DFT results

HSE06 + spin-orbit coupling run on orthorhombic BaSrAuN (space group Cmcm, orthorhombic), electrons in the conduction band finished: peak thermoelectric power factor per relaxation time at 300 K = 6.0 ×10¹⁰ W/(m K² s), peak thermoelectric power factor per relaxation time at 600 K = 14 ×10¹⁰ W/(m K² s), peak thermoelectric power factor per relaxation time at 900 K = 20 ×10¹⁰ W/(m K² s)
r2SCAN + spin-orbit coupling run on hexagonal BaReH9 (space group P6_3/mmc, hexagonal), valence-band holes finished: peak thermoelectric power factor per relaxation time at 600 K = 15 ×10¹⁰ W/(m K² s), peak thermoelectric power factor per relaxation time at 900 K = 24 ×10¹⁰ W/(m K² s)
r2SCAN + spin-orbit coupling run on monoclinic Ag2MgSiSe3S (space group Cm, monoclinic), electrons in the conduction band finished: peak thermoelectric power factor per relaxation time at 300 K = 1.8 ×10¹⁰ W/(m K² s), peak thermoelectric power factor per relaxation time at 600 K = 4.8 ×10¹⁰ W/(m K² s), peak thermoelectric power factor per relaxation time at 900 K = 8.5 ×10¹⁰ W/(m K² s)
r2SCAN + spin-orbit coupling run on rhombohedral Sb2Se3 (space group R-3m), holes (remark: The undoped crystal's own electrons and holes change the coefficient by 10 μV/K or more up to 10¹⁸ per cm³ at 300 K, up to 10¹⁹ at 600 K and up to 10²⁰ at 900 K, and the second set's often at heavier doping and lower temperature too. Those values hang on the gap, and on giving electrons and holes the same relaxation time. r2SCAN usually makes a gap too narrow. HSE06 gives these bands a gap of 0.19 eV) finished: peak thermoelectric power factor per relaxation time at 300 K = 24 ×10¹⁰ W/(m K² s), peak thermoelectric power factor per relaxation time at 600 K = 51 ×10¹⁰ W/(m K² s)
HSE06 + spin-orbit coupling run on rhombohedral Ba3SrY2Sb2O12 (space group R3, rhombohedral), electrons in the conduction band finished: peak thermoelectric power factor per relaxation time at 300 K = 7.5 ×10¹⁰ W/(m K² s), peak thermoelectric power factor per relaxation time at 600 K = 23 ×10¹⁰ W/(m K² s), peak thermoelectric power factor per relaxation time at 900 K = 34 ×10¹⁰ W/(m K² s)
r2SCAN + spin-orbit coupling run on monoclinic Tl2Se3 (space group C2/c, monoclinic), valence-band holes (remark: The undoped crystal's own electrons and holes change the coefficient by 10 μV/K or more up to 10¹⁸ per cm³ at 600 K and up to 10¹⁹ at 900 K, and the second set's often at heavier doping and lower temperature too. Those values, of which some even have their sign reversed, hang on the gap, and on giving electrons and holes the same relaxation time. r2SCAN usually makes a gap too narrow. HSE06 gives these bands a gap of 0.97 eV) finished: maximum power factor per unit relaxation time (PF/τ) for Seebeck magnitudes ≥ 100 μV/K at 300 K = 10 ×10¹⁰ W/(m K² s)
r2SCAN + spin-orbit coupling run on tetragonal AgZn2BO4 (space group I-42m, tetragonal), electrons in the conduction band (remark: The undoped crystal's own electrons and holes change the coefficient by 10 μV/K or more up to 10¹⁸ per cm³ at 900 K, and the second set's often at heavier doping and lower temperature too. Those values hang on the gap, and on giving electrons and holes the same relaxation time. r2SCAN usually makes a gap too narrow. HSE06 gives these bands a gap of 2.09 eV) finished: peak thermoelectric power factor per relaxation time at 300 K = 2.3 ×10¹⁰ W/(m K² s), peak thermoelectric power factor per relaxation time at 600 K = 6.2 ×10¹⁰ W/(m K² s), peak thermoelectric power factor per relaxation time at 900 K = 11 ×10¹⁰ W/(m K² s)
HSE06 + spin-orbit coupling run on Ca2Ga2O5 (space group Ima2), holes finished: peak thermoelectric power factor per relaxation time at 300 K = 12 ×10¹⁰ W/(m K² s), peak thermoelectric power factor per relaxation time at 600 K = 23 ×10¹⁰ W/(m K² s), peak thermoelectric power factor per relaxation time at 900 K = 33 ×10¹⁰ W/(m K² s)
r2SCAN + spin-orbit coupling run on monoclinic BaSnO2 (space group P2_1/c, monoclinic), valence-band holes finished: peak thermoelectric power factor per relaxation time at 300 K = 8.6 ×10¹⁰ W/(m K² s), peak thermoelectric power factor per relaxation time at 600 K = 19 ×10¹⁰ W/(m K² s), peak thermoelectric power factor per relaxation time at 900 K = 29 ×10¹⁰ W/(m K² s)
HSE06 + spin-orbit coupling run on orthorhombic RbPaF6 (space group Cmme, orthorhombic), electrons in the conduction band (remark: The electrons are so heavy that they may hop rather than move in bands, which the calculation assumes) finished: peak thermoelectric power factor per relaxation time at 300 K = 8.3 ×10¹⁰ W/(m K² s), peak thermoelectric power factor per relaxation time at 600 K = 7.7 ×10¹⁰ W/(m K² s), peak thermoelectric power factor per relaxation time at 900 K = 6.3 ×10¹⁰ W/(m K² s)
HSE06 + spin-orbit coupling run on langasite-type Ba3Ga3TaSi2O14, valence-band holes finished: peak thermoelectric power factor per relaxation time at 300 K = 7.2 ×10¹⁰ W/(m K² s), peak thermoelectric power factor per relaxation time at 600 K = 7.6 ×10¹⁰ W/(m K² s), peak thermoelectric power factor per relaxation time at 900 K = 7.6 ×10¹⁰ W/(m K² s)
HSE06 + spin-orbit coupling run on rock-salt YAs, valence-band holes finished: peak thermoelectric power factor per relaxation time at 300 K = 2.3 ×10¹⁰ W/(m K² s), peak thermoelectric power factor per relaxation time at 600 K = 8.5 ×10¹⁰ W/(m K² s), peak thermoelectric power factor per relaxation time at 900 K = 16 ×10¹⁰ W/(m K² s)